Simulation summary

monoclinic CrGa₁₆Ca₇Se₁₆S₁₆ (P2) was studied in r²SCANh, where its conventional cell volume equals 1337 Å³ and its number of atoms in the cell equals 56.
Ti4Ta4SiGe3 (Amm2) was studied in r2SCAN, where its conventional cell volume equals 405.7 Å³, its number of formula units Z equals 2 and its volume per atom equals 16.91 Å³.
G-phase Ni₁₆Cr₆Si₇ was studied in r2SCAN, where its conventional cell volume (Z = 4) equals 1342 Å³.
Within rev-vdW-DF2, GePoTe (P21/m) is found to have a conventional cell volume (6 atoms) of 180.1 Å³ and a volume per atom of 30.02 Å³.
Within vdW-DF-cx, cubic CuF (copper(I) fluoride) (F4̄3m) is found to have a conventional cell volume of 110.4 Å³ and a number of formula units Z of 4.
Within r²SCAN+U, orthorhombic FeCoFrF₆ (Imma) is found to have a conventional cell volume (36 atoms) of 578.9 Å³ and a volume per atom of 16.08 Å³.
Fr2CsBr5 (C2/m) was studied in r²SCAN+rVV10, where its conventional cell volume (Z = 2) equals 625.1 Å³.
hexagonal ScTe (scandium monotelluride) (P6₃/mmc) was studied in PBEsol, where its conventional cell volume (8 atoms) equals 194.8 Å³ and its volume per atom equals 24.35 Å³.
monoclinic PtPdGe (Pm) was studied in PBEsol, where its conventional cell volume (Z = 3) equals 135.0 Å³.
Within PET-OMat-S+D3(BJ) (machine-learned potential), tetragonal CaCsSb (P4/nmm) is found to have a conventional cell volume (Z = 2) of 251.2 Å³.
Within vdW-DF, orthorhombic Sn₄Ag (Ccce) is found to have a conventional cell volume of 576.9 Å³, a number of formula units Z of 4 and a volume per atom of 28.85 Å³.
Nd2O3 (P-3m1) was studied in PBEsol, where its conventional cell volume (Z = 1) equals 72.43 Å³.
Co2TiSi (Pnma) was studied in r2SCAN, where its conventional cell volume equals 195.4 Å³ and its number of formula units Z equals 4.
Within LDA, KNa2YCl6 (R3) is found to have a conventional cell volume (hexagonal axes, Z = 3) of 771.1 Å³.
orthorhombic Cu₃SrSi₂ (Cmcm) was studied in r2SCAN, where its conventional cell volume equals 390.0 Å³, its number of atoms in the cell equals 24 and its volume per atom equals 16.25 Å³.
cubic ZnLi₃ (Fm3̄m) was studied in PBEsol, where its conventional cell volume equals 257.6 Å³ and its number of atoms in the cell equals 16.
orthorhombic In₈AsPSb₆ (Imm2) was studied in PET-OMAD-S (machine-learned potential), where its conventional cell volume (32 atoms) equals 1040 Å³.
Within r2SCAN, tetragonal Mn₂CaSr₃O₈ (P4mm) is found to have a conventional cell volume of 174.2 Å³, a number of formula units Z of 1 and a volume per atom of 12.44 Å³.
Within PBE, N-melilite (Y₂Si₃N₄O₃) is found to have a conventional cell volume of 288.3 Å³ and a number of formula units Z of 2.
Within LDA, rhombohedral In₂SeS (R3m) is found to have a conventional cell volume (hexagonal axes) of 317.2 Å³ and a number of formula units Z of 3.
orthorhombic PtPr (Pnma) was studied in r²SCAN+D3, where its conventional cell volume equals 193.8 Å³, its number of atoms in the cell equals 8 and its volume per atom equals 24.22 Å³.
Within HSE06, orthorhombic InCr₂B₂ (Cmmm) is found to have a conventional cell volume (10 atoms) of 105.1 Å³.
KSnAsCl2 (P-6m2) was studied in PBE, where its conventional cell volume (Z = 1) equals 167.0 Å³.
Within HSE06, tetragonal AlSc₄AgSe₈ (P4̄2m) is found to have a conventional cell volume (14 atoms) of 412.3 Å³.
Within LDA, anti-Ruddlesden–Popper Ca4As2O (I4/mmm) is found to have a conventional cell volume (14 atoms) of 299.4 Å³ and a volume per atom of 21.38 Å³.
CdAlSbSe (R3m) was studied in PBEsol, where its conventional cell volume (hexagonal axes, Z = 3) equals 342.0 Å³.
rhombohedral Nb₂Ti₂C₃ (R3̄m) was studied in r2SCAN, where its conventional cell volume (hexagonal axes, Z = 3) equals 248.8 Å³ and its volume per atom equals 11.85 Å³.
Within LDA, trigonal Cd₂MgPAs (P3m1) is found to have a conventional cell volume (Z = 1) of 101.0 Å³.
Within Stillinger-Weber (force field), rhombohedral ZnCd₃S₂Te₂ (R3m) is found to have a conventional cell volume (hexagonal axes, 24 atoms) of 667.0 Å³ and a volume per atom of 27.79 Å³.
monoclinic VTa₃S₁₀ (Pm) was studied in vdW-DF-C09, where its conventional cell volume equals 363.5 Å³ and its number of atoms in the cell equals 14.
Within PBEsol, trigonal CdBa₂F₆ (P3̄m1) is found to have a conventional cell volume (9 atoms) of 140.5 Å³.
tetragonal Co₂BaAs₂ (I4/mmm) was studied in PBEsol, where its conventional cell volume (10 atoms) equals 189.7 Å³ and its volume per atom equals 18.97 Å³.